{"formula": "hexagonal Sc3AsTe3", "sg": "P63/m", "xc": "r2SCAN+rVV10", "mean phonon frequency (Sc) [cm-1]": 192, "mean phonon frequency (As) [cm-1]": 149, "mean phonon frequency (Te) [cm-1]": 102}
{"formula": "orthorhombic CrSbF4", "sg": "Pmn21", "xc": "r2SCAN+U", "mean electron effective mass [electron masses]": 2.30}